Calculated properties

At the r²SCAN level, amorphous SiO2/HfO2 with an oxide layer of 75% Pr and 25% Sc (remark: a learned potential made the glass) shows a ΔVT of -0.651 V, a thickness gain of 2.61 Å and a ΔE per cation vs. crystalline oxide of -0.322 eV.